{"compound": "Y3IrPt2In3", "space_group": "P-62m", "method": "r²SCAN", "real part ε_1 of the complex permittivity for 633 nm light": 2.9, "imaginary permittivity ε″ at 633 nm": 14}
{"compound": "Pt2Sn4Sr3", "space_group": "C2/m", "method": "r²SCAN", "real part ε_1 of the complex permittivity for 633 nm light": 2.4, "imaginary permittivity ε″ at 633 nm": 26}
{"compound": "Pt2Mo-type MoNi2", "method": "r²SCAN", "real part ε_1 of the complex permittivity for 633 nm light": 8.7, "imaginary permittivity ε″ at 633 nm": 34}
{"compound": "LaRh9Sr2", "space_group": "R-3m", "method": "r²SCAN", "real part ε_1 of the complex permittivity for 633 nm light": -11, "imaginary permittivity ε″ at 633 nm": 28}
{"compound": "CuHfRhZr", "space_group": "F-43m", "method": "r²SCAN", "real part ε_1 of the complex permittivity for 633 nm light": -4.0, "imaginary permittivity ε″ at 633 nm": 11}
{"compound": "Tm3Cu4Ge4", "space_group": "Immm", "method": "r²SCAN", "real part ε_1 of the complex permittivity for 633 nm light": 6.4, "imaginary permittivity ε″ at 633 nm": 19}
{"compound": "Ni2B", "space_group": "Fm-3m", "method": "r²SCAN", "real part ε_1 of the complex permittivity for 633 nm light": -11, "imaginary permittivity ε″ at 633 nm": 21}
{"compound": "Au2SnZr", "space_group": "P4/mmm", "method": "r²SCAN", "real part ε_1 of the complex permittivity for 633 nm light": 3.1, "imaginary permittivity ε″ at 633 nm": 20}